Computed values

InY2Zn5 (Cmcm) by DFT-r2SCAN → DOS at the Fermi level 0.49 per eV per atom
F5GaMn (C2/c) by DFT-HSE06 → calculated band-gap energy 4.92 eV
As4Ni2Pd2TiZr2 (Pm), electrons as charge carriers by r2SCAN with spin–orbit coupling (remark: The undoped crystal's own electrons and holes change the coefficient by 10 μV/K or more up to 10²¹ per cm³ at 300 K, up to 10²¹ at 600 K and up to 10²¹ at 900 K, and the second set's often at heavier doping and lower temperature too. Those values hang on the overlap, and on giving electrons and holes the same relaxation time. r2SCAN can close a real gap. HSE06 gives these bands no gap) → max. power factor/τ (T = 300 K) 8.0 ×10¹⁰ W/(m K² s), max. power factor/τ (T = 600 K) 9.0 ×10¹⁰ W/(m K² s), max. power factor/τ (T = 900 K) 4.9 ×10¹⁰ W/(m K² s)
ZrP2O6F2 (P-3m1) by HSE06+D3 → calculated band-gap energy 6.09 eV
GaNi2 (Pnma) by DFT-r2SCAN → density ρ 9.11 g/cm³, cohesive energy per atom 4.38 eV per atom, density of states at the Fermi level 0.67 per eV per atom
FeN3Np2 (Immm) by DFT-HSE06 → calculated band-gap energy 0.00 eV
Hf3Sc5 (P-6m2), (0001) surface by PET-MAD → non-dissociative CH4 adsorption energy for structures optimised and evaluated with a machine-learning interatomic potential -0.25 eV
Ba2Cu2Se5U (C2/m) by r2SCAN+rVV10 → magnitude of CQ(Cu) 9.70 MHz, maximum copper nuclear quadrupole resonance (NQR) frequency 4.90 MHz
Ga2Lu3Mn3Si (P-62m) by DFT-r2SCAN → electric field gradient Vzz at Lu 8.28 ×10²¹ V/m², (Vxx − Vyy)/Vzz at the Lu site 0.83, magnitude of CQ(Lu) 698 MHz, maximum lutetium nuclear quadrupole resonance (NQR) frequency 139 MHz, electric field gradient Vzz at Mn -2.96 ×10²¹ V/m², (Vxx − Vyy)/Vzz at the Mn site 0.85
O4Rb3Tl2 (C2/c) by DFT-r2SCAN → average volume of rubidium atoms by Bader partitioning 26.8 Å³, average volume of thallium atoms by Bader partitioning 23.9 Å³, average volume of oxygen atoms by Bader partitioning 18.4 Å³
Al4InLa2Pd3 (P-4m2) by DFT-r2SCAN → abs. cross section per particle volume (small sphere in water, 400–700 nm) 24 μm²/μm³, abs. cross section per particle volume (small sphere in water, 700–1350 nm) 6.3 μm²/μm³
SrCa4CdSe6 (C2/m) by DFT-HSE06 → lowest zone-centre optic mode frequency (negative when imaginary) 50.66 1/cm
CdO6PtSr3 (R-3c) by r2SCAN shifted to the HSE06 gap → optical absorption edge at 1 μm⁻¹ (direct transitions only) 4.09 eV, calculated onset–gap separation (E_onset − E_gap) 0.34 eV, optical absorption edge at 10 μm⁻¹ (direct transitions only) 4.64 eV, linear absorption coefficient (direct transitions, 589 nm) 0.00 per μm, limiting efficiency of a 0.5-micrometre-thick solar cell based on the direct absorption spectrum 0.0 %
F8MnNi (Imm2) by r2SCAN+rVV10 → formation energy with respect to competing phases -3 meV per atom
Sr2SnSe3 (P-3m1) by r2SCAN+rVV10 shifted to the HSE06 gap → long-wavelength limit of the optical refractive index n∞ 2.67, high-frequency dielectric constant 7.12, index of refraction at 589 nm 2.98, optical anisotropy Δn in the long-wavelength limit 0.045, birefringence at 589 nm 0.040, optical absorption edge at 1 μm⁻¹ (direct transitions only) 2.30 eV
Cr3IrV4 (P4/mmm) by DFT-r2SCAN → volume dependence of the magnetic moment, ∂ln m/∂ln V 4.64, modulus of hydrostatic compression 164 GPa